Computed values

compound  symmetry  functional  phonon contribution to the Helmholtz free energy (T = 50 K) [meV atom⁻¹]  phonon contribution to the Helmholtz free energy (T = 100 K) [meV atom⁻¹]  phonon contribution to the Helmholtz free energy (T = 200 K) [meV atom⁻¹]  phonon contribution to the Helmholtz free energy (T = 298 K) [meV atom⁻¹]  phonon contribution to the Helmholtz free energy (T = 600 K) [meV atom⁻¹]  phonon contribution to the Helmholtz free energy (T = 1000 K) [meV atom⁻¹]
CsAsF6  R-3  r²SCAN  56  51  33  6  -111  -323
tetragonal spinel lithium zinc niobate  -  r²SCAN  67  66  58  42  -42  -209